First-principles data

r²SCAN gives Nb$_3$W$_2$Si$_3$C (#193) a net magnetization of 0.00 Bohr magnetons per atom.
PBEsol predicts that a (0 0 1)-oriented surface of CoCu$_2$ intermetallic (#10) (slab thickness = 18.5 Å) has a net magnetization of 0.53 Bohr magnetons per atom.
r²SCAN predicts that the potassium strontium beryllium fluoride K$_2$SrBe$_2$F$_8$ (#166) has a net magnetization of 0.00 Bohr magnetons per atom.
r²SCAN predicts that TaMoFe intermetallic (#129) has a net magnetization of 0.00 Bohr magnetons per atom.
r²SCAN predicts that the cesium hafnium bismuth telluride CsHf$_3$Bi$_4$Te (#191) has a net magnetization of 0.00 Bohr magnetons per atom.
r²SCAN predicts that MnZn6Ga (Amm2) has a net magnetization of 0.00 Bohr magnetons per atom.
r²SCAN gives Y$_2$FeNi$_9$ intermetallic (#65) a net magnetization of 0.51 Bohr magnetons per atom.
r2SCAN+rVV10 predicts that Sr2CaBi2Cu2O8 (I4/mmm) has a net magnetization of 0.00 Bohr magnetons per atom.
HISS gives the yttrium copper manganese germanide YCuMnGe$_2$ (#119) (-0.75% uniaxial strain parallel to [110]) a net magnetization of 0.81 Bohr magnetons per atom.
r²SCAN predicts that TaCu$_3$ intermetallic (#225) has a net magnetization of 0.00 Bohr magnetons per atom.
r²SCAN predicts that Y7Te (Cmcm) has a net magnetization of 0.05 Bohr magnetons per atom.
r²SCAN gives MnFeSn intermetallic (#63) a net magnetization of 0.00 Bohr magnetons per atom.
optB86b-vdW gives C14 YOs$_2$ (#194) a net magnetization of 0.00 Bohr magnetons per atom.
vdW-DF-cx predicts that Sr2FeTaO6 (P4/mmm) (+3% biaxial strain in the (001) plane) has a net magnetization of 0.36 Bohr magnetons per atom.
r2SCAN+U gives the sodium gadolinium tungsten oxide NaGd$_2$WO$_6$ (#12) a net magnetization of 0.00 Bohr magnetons per atom.
r2SCAN+U gives the zinc chromium plutonium oxide ZnCrPuO$_6$ (#163) a net magnetization of 0.44 Bohr magnetons per atom.
r²SCAN gives KCo2Ge2 (I4/mmm) a net magnetization of 0.00 Bohr magnetons per atom.
LDA gives MnRh2Cd4 (P4/mmm) a net magnetization of 0.00 Bohr magnetons per atom.
r2SCAN+rVV10 predicts that LaPdGa3 (I-4m2) has a net magnetization of 0.00 Bohr magnetons per atom.
r2SCAN+rVV10 predicts that Si$_3$PS (#12) has a net magnetization of 0.00 Bohr magnetons per atom.
r²SCAN predicts that La$_3$YRu$_6$Os$_2$ intermetallic (#166) has a net magnetization of 0.00 Bohr magnetons per atom.
r²SCAN gives Mn3NiSb4 (P63/mmc) a net magnetization of 1.34 Bohr magnetons per atom.
PBEsol gives PdCu2Sb2 (P21/m) a net magnetization of 0.00 Bohr magnetons per atom.
PBEsol gives CsVAs2S7 (C2) a net magnetization of 0.15 Bohr magnetons per atom.
r²SCAN gives La$_6$Zn$_2$O$_6$Te$_2$Se$_3$ (#44) a net magnetization of 0.00 Bohr magnetons per atom.
r²SCAN predicts that VZn$_3$ intermetallic (#166) has a net magnetization of 0.00 Bohr magnetons per atom.
r²SCAN predicts that the barium gallium oxide Ba$_6$Ga$_2$O (#14) has a net magnetization of 0.12 Bohr magnetons per atom.
r2SCAN+U gives the nickel gold oxide NiAu$_3$O$_6$ (#15) (remark: the magnetic order is undecided) a net magnetization of 0.10 Bohr magnetons per atom.
r2SCAN+U predicts that SnVF4 (C2/c) has a net magnetization of 0.00 Bohr magnetons per atom.
r2SCANh gives In2GeTe6 (C2/c) a net magnetization of 0.00 Bohr magnetons per atom.
r2SCAN+U gives NaLi2PuCl8 (P-1) a net magnetization of 0.25 Bohr magnetons per atom.
LDA predicts that Nb$_5$Fe intermetallic (#123) (+0.8% isotropic strain within the (001) plane) has a net magnetization of 0.05 Bohr magnetons per atom.